Computed values

Q: What does PET-MAD-S 1.6 (machine-learned potential) give for ScAuSn in P-62m?
A: The unit cell volume is 189.3 Å³ and the number of formula units Z is 3.

Task: estimate the DFT (r2SCAN) result for K3Tl4Te4 in Immm.
Answer: unit cell volume 833.6 Å³ and number of formula units Z 2

Task: estimate the PET-OMat-S+D3(BJ) (machine-learned potential) result for TiAg2KCsTe4 in Pma2.
Answer: unit cell volume (18 atoms) 593.4 Å³

Task: estimate the MACE-MPA-0 (machine-learned potential) result for CoPd2Cs2S4 in Fmmm.
Answer: unit cell volume 994.3 Å³, number of atoms in the cell 36 and volume per atom 27.62 Å³

Q: What does DFT (r2SCAN) give for AgPdZr4 in P4/mmm?
A: The unit cell volume is 124.0 Å³, the number of atoms in the cell is 6 and the volume per atom is 20.67 Å³.

Q: What does hybrid DFT (HSE06) give for PdHfGeSi in Pmn21?
A: The unit cell volume is 138.7 Å³, the number of formula units Z is 2 and the volume per atom is 17.34 Å³.

Task: estimate the DFT (r2SCAN) result for BeRh2SrSi in I4mm.
Answer: unit cell volume (Z = 2) 179.3 Å³

Task: estimate the DFT (r2SCAN) result for Cs2NaAsBr6 in Fm-3m.
Answer: unit cell volume (Z = 4) 1373 Å³

Task: estimate the DFT (PBE) result for Ag in Fm-3m.
Answer: unit cell volume (4 atoms) 71.32 Å³

Q: What does PBE+D3(BJ) give for SnSi4C5 in I-4?
A: The unit cell volume is 225.4 Å³ and the number of atoms in the cell is 20.

Q: What does DFT (PBEsol) give for InAg3 in P-3m1?
A: The unit cell volume is 72.79 Å³ and the number of atoms in the cell is 4.

Q: What does DFT (PBEsol) give for WMo2N3 in P63/mmc?
A: The unit cell volume is 118.3 Å³, the number of atoms in the cell is 12 and the volume per atom is 9.860 Å³.

Q: What does PET-OMat-S (machine-learned potential) give for O3-ScNaO2?
A: The unit cell volume (hexagonal axes, Z = 3) is 144.3 Å³ and the volume per atom is 12.02 Å³.

Task: estimate the PET-OMat-S (machine-learned potential) result for Ag2B2S3Se in C2.
Answer: unit cell volume 272.0 Å³, number of formula units Z 2 and volume per atom 17.00 Å³

Task: estimate the MACE-MPA-0 (machine-learned potential) result for TaCaBa2S6 in C2/m.
Answer: unit cell volume 539.7 Å³ and number of atoms in the cell 20

Task: estimate the MACE-MPA-0 (machine-learned potential) result for WP (tungsten monophosphide) in P63/mmc.
Answer: unit cell volume (4 atoms) 56.88 Å³